Computed values

crystal, symmetry, system, theory, remark, result
hexagonal Sc6RhTe2, P-62m, -, r²SCAN, -, worst-axis ρ0λ 45.9 ×10⁻¹⁶ Ω m²; degree of spin polarization of the current 17 %
tetragonal Cu9GaAl2, P4/mmm, -, r²SCAN, "metallic, and in good metals electrons carry most of the heat", Pugh's ductility index (B/G) 3.31; longitudinal wave speed cL 5.15 km s⁻¹; shear sound velocity 2.39 km s⁻¹; Debye velocity 2.69 km s⁻¹; Debye characteristic temperature 349 K; theoretical minimum κL 1.0 W/(m·K)
orthorhombic ScTaB4, Immm, -, r²SCAN, -, PDOS(EF) of scandium 3d orbitals per eV per atom of Sc 0.17; PDOS(EF) of tantalum 5d orbitals per eV per atom of Ta 0.32; PDOS(EF) of boron 2p orbitals per eV per atom of B 0.043
monoclinic K3NaV2Cl9, C2/m, -, HSE06, -, maximum absolute site-projected moment within V spheres 2.10 Bohr magnetons
MgCd4S5, R3m, -2.4% biaxial strain in the (11-20) plane, HSE06, -, "calculated lowest direct bandgap 2.342 eV; strain energy per atom 8.204 meV/atom; average in-plane normal stress (+ tensile, − compressive) -2.175 GPa"
monoclinic Sc2Pd2Al3, C2/m, -, r²SCAN, -, bare Drude plasma energy 4.00 eV; minimum unscreened plasma energy over polarizations 2.93 eV; energy of the lowest plasmon mode 15.09 eV; plasmonic quality factor −ε1/ε2 at 633 nm 0.36; absorptance averaged over the solar spectrum in the opaque limit 39 %; visible light transmittance of a 10 nm film 32 %
YGe2, Cmmm, "(010) surface, ending in Ge over Y, Ge and Ge", r²SCAN, -, out-of-plane displacement of outer germanium atoms (positive away from the slab centre) 0.00 Å
monoclinic PtSc6Se3S2, C2/m, -, r²SCAN, -, real permittivity ε′ at 633 nm -2.3; absorptive part ε2 of the complex permittivity for 633 nm light 8.1